AlTaO4 (aluminium tantalate) (space group Cmc2_1, #36)
functional: PBE
conventional cell volume (Z = 4): 293.9 Å³

IrCoGeSi (space group Pmn21)
functional: r2SCAN+rVV10
cell volume (Z = 2): 107.4 Å³